## Nd$_{3}$NaGeS$_{7}$ (P6$_{3}$, no. 173)
r2SCAN results
isochoric heat capacity C$_{V}$ at T = 50 K: 70 J/(mol K)
isochoric heat capacity C$_{V}$ at T = 100 K: 164 J/(mol K)
isochoric heat capacity C$_{V}$ at T = 200 K: 247 J/(mol K)
isochoric heat capacity C$_{V}$ at T = 298 K: 274 J/(mol K)
isochoric heat capacity C$_{V}$ at T = 600 K: 293 J/(mol K)
isochoric heat capacity C$_{V}$ at T = 1000 K: 296 J/(mol K)

## NaN$_{3}$ (I4/mcm, no. 140)
r2SCAN, harmonic results
upper-to-lower edge frequency ratio of the lowest phonon band gap (r2SCAN, 1 if no gap): 2.24
zero-point energy E$_{ZP}$ from r2SCAN phonons: 95.9 meV per atom
S$_{vib}$(298 K, r2SCAN): 91.2 J/(mol K)
measured: NaN3 (R-3m): standard entropy = 96.9 J/(mol K) (298.15 K)

## Ga$_{5}$Ir$_{6}$Mg (Cmmm, no. 65)
r2SCAN results
energy above the hull (EAH): 0.0 meV per atom
E$_{coh}$ per atom: 5.40 eV per atom
density of states at the Fermi level: 0.12 per eV per atom
γ$_{bare}$: 3.5 mJ/(mol K²)
crystallographic density D$_{x}$: 15.23 g/cm³
formation energy per atom including spin-orbit coupling: -0.482 eV per atom

## Ga$_{3}$AuAg$_{4}$Sr$_{2}$ (P$\bar{4}$m2, no. 115)
r2SCAN results
energy above the hull (EAH): 90 meV per atom
E$_{coh}$ per atom: 3.01 eV per atom
density of states at the Fermi level: 0.43 per eV per atom
γ$_{bare}$: 10.2 mJ/(mol K²)
crystallographic density D$_{x}$: 7.58 g/cm³
formation energy per atom including spin-orbit coupling: -0.313 eV per atom

## In$_{2}$Ag$_{3}$Ba (P6/mmm, no. 191)
r2SCAN results
energy above the hull (EAH): 80 meV per atom
E$_{coh}$ per atom: 2.82 eV per atom
density of states at the Fermi level: 0.57 per eV per atom
γ$_{bare}$: 8.10 mJ/(mol K²)
crystallographic density D$_{x}$: 7.71 g/cm³

## Sc$_{5}$Si$_{2}$Bi$_{2}$ (Cmce, no. 64)
r2SCAN results
energy above the hull (EAH): 0.0 meV per atom
E$_{coh}$ per atom: 4.63 eV per atom
density of states at the Fermi level: 0.57 per eV per atom
γ$_{bare}$: 12.15 mJ/(mol K²)
crystallographic density D$_{x}$: 5.79 g/cm³
formation energy per atom including spin-orbit coupling: -0.835 eV per atom

## TaMg$_{2}$O$_{4}$ (Pnnm, no. 58)
PET-MAD, harmonic, on a structure that the potential relaxed and DFT didn't results
MLIP ratio of the top to the bottom of the first phonon gap (1 if gapless): 1.02
zero-point vibrational energy (ZPVE) from a machine-learning interatomic potential: 69.8 meV per atom
vibrational entropy at 298 K by a learned potential: 119.0 J/(mol K)

## Rh$_{2}$RuNi (I4/mmm, no. 139)
r2SCAN results
energy above the hull (EAH): 64 meV per atom
E$_{coh}$ per atom: 5.40 eV per atom
density of states at the Fermi level: 1.18 per eV per atom
γ$_{bare}$: 11.16 mJ/(mol K²)
crystallographic density D$_{x}$: 11.76 g/cm³

## Sc$_{3}$IBr$_{7}$ (Cm, no. 8)
r2SCAN+rVV10 results
energy above the hull (EAH): 18 meV per atom
E$_{coh}$ per atom: 4.05 eV per atom
density of states at the Fermi level: 0.40 per eV per atom
γ$_{bare}$: 10.3 mJ/(mol K²)
crystallographic density D$_{x}$: 4.12 g/cm³
formation energy per atom including spin-orbit coupling: -1.820 eV per atom

## Pb$_{2}$TeSe (R$\bar{3}$m, no. 166), element: Te
PBEsol, harmonic, at constant volume results
harmonic lattice specific heat at 298 K computed with the PBEsol functional: 98.4 J/(mol K)

## SrY(BO3)2 (C2/c)
r2SCAN results
energy above the hull (EAH): 113 meV per atom
E$_{coh}$ per atom: 6.47 eV per atom
density of states at the Fermi level: 0.24 per eV per atom
γ$_{bare}$: 5.6 mJ/(mol K²)
crystallographic density D$_{x}$: 3.86 g/cm³

## UIn$_{2}$CaTe$_{4}$ (P2/m, no. 10)
r2SCAN+rVV10 results
energy above the hull (EAH): 92 meV per atom
E$_{coh}$ per atom: 3.84 eV per atom
density of states at the Fermi level: 0.35 per eV per atom
γ$_{bare}$: 6.48 mJ/(mol K²)
crystallographic density D$_{x}$: 6.27 g/cm³
formation energy per atom including spin-orbit coupling: -0.892 eV per atom

## SrB5O7F3 (Cmc21)
r2SCAN results
vibrational contribution to the entropy at 50 K: 18 J/(mol K)
vibrational contribution to the entropy at 100 K: 58 J/(mol K)
vibrational contribution to the entropy at 200 K: 141 J/(mol K)
vibrational contribution to the entropy at 298 K: 216 J/(mol K)
vibrational contribution to the entropy at 600 K: 406 J/(mol K)
vibrational contribution to the entropy at 1000 K: 584 J/(mol K)

## Ce3ZnS6 (Cmc21)
r2SCAN results
energy above the hull (EAH): 31 meV per atom
E$_{coh}$ per atom: 5.13 eV per atom
density of states at the Fermi level: 1.42 per eV per atom
γ$_{bare}$: 33.5 mJ/(mol K²)
crystallographic density D$_{x}$: 4.61 g/cm³

## AgPd$_{3}$Mg$_{4}$ (R$\bar{3}$m, no. 166)
r2SCAN results
energy above the hull (EAH): 7 meV per atom
E$_{coh}$ per atom: 3.34 eV per atom
density of states at the Fermi level: 0.33 per eV per atom
γ$_{bare}$: 6.24 mJ/(mol K²)
crystallographic density D$_{x}$: 6.69 g/cm³

## Ni$_{6}$YAs$_{4}$ (P$\bar{6}$m2, no. 187)
r2SCAN results
energy above the hull (EAH): 69 meV per atom
E$_{coh}$ per atom: 4.44 eV per atom
density of states at the Fermi level: 0.45 per eV per atom
γ$_{bare}$: 11.7 mJ/(mol K²)
crystallographic density D$_{x}$: 8.16 g/cm³

## Al$_{4}$Au$_{3}$PdCa$_{2}$ (P$\bar{4}$m2, no. 115)
r2SCAN results
energy above the hull (EAH): 34 meV per atom
E$_{coh}$ per atom: 4.02 eV per atom
density of states at the Fermi level: 0.45 per eV per atom
γ$_{bare}$: 10.6 mJ/(mol K²)
crystallographic density D$_{x}$: 7.44 g/cm³
formation energy per atom including spin-orbit coupling: -0.754 eV per atom

## Co$_{3}$HoB$_{2}$ (P6/mmm, no. 191)
r2SCAN results
isochoric heat capacity C$_{V}$ at T = 50 K: 19.2 J/(mol K)
isochoric heat capacity C$_{V}$ at T = 100 K: 55.8 J/(mol K)
isochoric heat capacity C$_{V}$ at T = 200 K: 100.2 J/(mol K)
isochoric heat capacity C$_{V}$ at T = 298 K: 121.2 J/(mol K)
isochoric heat capacity C$_{V}$ at T = 600 K: 141.0 J/(mol K)
isochoric heat capacity C$_{V}$ at T = 1000 K: 146.4 J/(mol K)

## SnGeSi2O8 (P2/m)
PBEsol results
lowest Γ-point phonon frequency excluding acoustic modes (imaginary reported as negative): 151.8 cm-1
ε$_{∞}$ (isotropic average): 4.003
average linear thermal expansion coefficient at 300 K: 4.489 10⁻⁶/K
average Grüneisen parameter at 300 K: 1.132
isobaric heat capacity C$_{p}$ at T = 300 K: 198.4 J/(mol K)
entropy at 298.15 K: 155.4 J/(mol K)

## Ni(C$_{2}$H$_{8}$N$_{2}$)(C$_{2}$O$_{4}$) (C2/m, no. 12)
r2SCAN+rVV10 results
isochoric heat capacity C$_{V}$ at T = 50 K: 32 J/(mol K)
isochoric heat capacity C$_{V}$ at T = 100 K: 82 J/(mol K)
isochoric heat capacity C$_{V}$ at T = 200 K: 146 J/(mol K)
isochoric heat capacity C$_{V}$ at T = 298 K: 194 J/(mol K)
isochoric heat capacity C$_{V}$ at T = 600 K: 298 J/(mol K)
isochoric heat capacity C$_{V}$ at T = 1000 K: 370 J/(mol K)

## PdCaSr$_{3}$ (C2/m, no. 12)
r2SCAN results
energy above the hull (EAH): 29 meV per atom
E$_{coh}$ per atom: 2.60 eV per atom
density of states at the Fermi level: 0.62 per eV per atom
γ$_{bare}$: 7.35 mJ/(mol K²)
crystallographic density D$_{x}$: 3.14 g/cm³

## ZnRu$_{3}$Hf$_{4}$ (Pmmm, no. 47)
r2SCAN results
energy above the hull (EAH): 24 meV per atom
E$_{coh}$ per atom: 6.41 eV per atom
density of states at the Fermi level: 0.22 per eV per atom
γ$_{bare}$: 4.16 mJ/(mol K²)
crystallographic density D$_{x}$: 13.14 g/cm³
formation energy per atom including spin-orbit coupling: -0.694 eV per atom

## Ag$_{6}$PtPd$_{2}$ (C2/m, no. 12)
r2SCAN results
energy above the hull (EAH): 26 meV per atom
E$_{coh}$ per atom: 3.51 eV per atom
density of states at the Fermi level: 0.25 per eV per atom
γ$_{bare}$: 5.31 mJ/(mol K²)
crystallographic density D$_{x}$: 11.86 g/cm³
formation energy per atom including spin-orbit coupling: -0.042 eV per atom

## SrMg$_{3}$P$_{4}$O$_{14}$ (P2$_{1}$/c, no. 14)
r2SCAN results
isochoric heat capacity C$_{V}$ at T = 50 K: 40 J/(mol K)
isochoric heat capacity C$_{V}$ at T = 100 K: 130 J/(mol K)
isochoric heat capacity C$_{V}$ at T = 200 K: 268 J/(mol K)
isochoric heat capacity C$_{V}$ at T = 298 K: 354 J/(mol K)
isochoric heat capacity C$_{V}$ at T = 600 K: 471 J/(mol K)
isochoric heat capacity C$_{V}$ at T = 1000 K: 517 J/(mol K)

## Ni$_{3}$MgSi$_{6}$ (R$\bar{3}$m, no. 166)
r2SCAN results
energy above the hull (EAH): 0.0 meV per atom
E$_{coh}$ per atom: 4.72 eV per atom
density of states at the Fermi level: 0.21 per eV per atom
γ$_{bare}$: 5.0 mJ/(mol K²)
crystallographic density D$_{x}$: 4.33 g/cm³

## Ca$_{2}$SrAs$_{2}$ (P$\bar{3}$m1, no. 164)
r2SCAN results
lowest Γ-point phonon frequency excluding acoustic modes (imaginary reported as negative): 98.08 cm-1
average linear thermal expansion coefficient at 300 K: 13.14 10⁻⁶/K
average Grüneisen parameter at 300 K: 1.193
isobaric heat capacity C$_{p}$ at T = 300 K: 121.00 J/(mol K)
entropy at 298.15 K: 185.80 J/(mol K)

## Ti2Ni2Cu (P4/mbm)
r2SCAN results
energy above the hull (EAH): 61 meV per atom
E$_{coh}$ per atom: 4.80 eV per atom
density of states at the Fermi level: 0.80 per eV per atom
γ$_{bare}$: 9.50 mJ/(mol K²)
crystallographic density D$_{x}$: 6.93 g/cm³

## Sr3NF3 (Pm-3m)
PBEsol results
lowest Γ-point phonon frequency excluding acoustic modes (imaginary reported as negative): 82.36 cm-1
average linear thermal expansion coefficient at 300 K: 14.32 10⁻⁶/K
average Grüneisen parameter at 300 K: 1.399
isobaric heat capacity C$_{p}$ at T = 300 K: 163.52 J/(mol K)
entropy at 298.15 K: 218.12 J/(mol K)
birefringence Δn (n$_{e}$ − n$_{o}$): 0.000

## Zn$_{2}$Au$_{2}$Li (C2/m, no. 12)
r2SCAN results
energy above the hull (EAH): 4 meV per atom
E$_{coh}$ per atom: 2.64 eV per atom
density of states at the Fermi level: 0.25 per eV per atom
γ$_{bare}$: 2.90 mJ/(mol K²)
crystallographic density D$_{x}$: 11.69 g/cm³
formation energy per atom including spin-orbit coupling: -0.382 eV per atom

## Zn$_{2}$La$_{2}$Si (C2/m, no. 12)
r2SCAN results
energy above the hull (EAH): 46 meV per atom
E$_{coh}$ per atom: 3.63 eV per atom
density of states at the Fermi level: 0.73 per eV per atom
γ$_{bare}$: 8.60 mJ/(mol K²)
crystallographic density D$_{x}$: 5.91 g/cm³

## In$_{3}$Pt$_{12}$Hf (P4/mmm, no. 123)
r2SCAN results
energy above the hull (EAH): 0.0 meV per atom
E$_{coh}$ per atom: 5.74 eV per atom
density of states at the Fermi level: 0.66 per eV per atom
γ$_{bare}$: 24.6 mJ/(mol K²)
crystallographic density D$_{x}$: 18.41 g/cm³
formation energy per atom including spin-orbit coupling: -0.604 eV per atom

## AuCu$_{2}$Y$_{2}$ (C2/m, no. 12)
r2SCAN results
energy above the hull (EAH): 78 meV per atom
E$_{coh}$ per atom: 4.34 eV per atom
density of states at the Fermi level: 0.62 per eV per atom
γ$_{bare}$: 7.35 mJ/(mol K²)
crystallographic density D$_{x}$: 8.09 g/cm³
formation energy per atom including spin-orbit coupling: -0.469 eV per atom